r2SCAN predicts that Be2 Mg1 S3 (Cc) (at a temperature of 600 K) has a lattice thermal conductivity (a) of 9.7 W/(m K), a lattice thermal conductivity (b) of 9.7 W/(m K) and a lattice thermal conductivity (c) of 9.7 W/(m K).
r2SCAN gives Ca3 F3 S1 (R3̄) (at a temperature of 600 K) a lattice thermal conductivity (a) of 2.1 W/(m K), a lattice thermal conductivity (b) of 2.1 W/(m K) and a lattice thermal conductivity (c) of 2.5 W/(m K).
r2SCAN predicts that Cr4 In1 Ni1 S8 (F4̄3m) (at a temperature of 600 K) has a lattice thermal conductivity of 5.1 W/(m K), an isotopically pure lattice thermal conductivity of 5.1 W/(m K), a lattice thermal conductivity in 100 nm grains of 3.3 W/(m K), a lattice thermal diffusivity of 2.3 mm²/s, an isochoric heat capacity of 2.22 MJ/(m³ K) and a heat capacity weighted anharmonic linewidth percent of frequency of 1.7.
r2SCAN gives O1 S1 Th1 (P4/nmm) (at a temperature of 300 K) a lattice thermal conductivity of 10 W/(m K), an isotopically pure lattice thermal conductivity of 10 W/(m K), a lattice thermal conductivity in 100 nm grains of 6.1 W/(m K), a lattice thermal diffusivity of 5.0 mm²/s, an isochoric heat capacity of 2.03 MJ/(m³ K) and a heat capacity weighted anharmonic linewidth percent of frequency of 1.4.
r2SCAN predicts that B2 Ba2 Ca1 O6 (C2/m) (at a temperature of 600 K) has a lattice thermal conductivity (a) of 1.7 W/(m K), a lattice thermal conductivity (b) of 1.4 W/(m K) and a lattice thermal conductivity (c) of 1.1 W/(m K).
r²SCAN+U gives F5 O2 V3 (Immm) (at a temperature of 300 K) a lattice thermal conductivity (a) of 14 W/(m K), a lattice thermal conductivity (b) of 11 W/(m K) and a lattice thermal conductivity (c) of 4.9 W/(m K).
r2SCAN predicts that YAG (Y₃Al₅O₁₂) (at a temperature of 300 K) has a lattice thermal conductivity of 9.6 W/(m K), an isotopically pure lattice thermal conductivity of 9.7 W/(m K), a lattice thermal conductivity in 100 nm grains of 4.6 W/(m K), a lattice thermal diffusivity of 3.6 mm²/s, an isochoric heat capacity of 2.67 MJ/(m³ K) and a heat capacity weighted anharmonic linewidth percent of frequency of 1.2. As measured, it has a thermal conductivity of 0.13 W/(cm K) (300 K).
r²SCAN+U predicts that Ba1 Ni1 O5 Tm2 (Immm) (at a temperature of 300 K) has a lattice thermal conductivity (a) of 3.8 W/(m K), a lattice thermal conductivity (b) of 3.8 W/(m K) and a lattice thermal conductivity (c) of 2.9 W/(m K).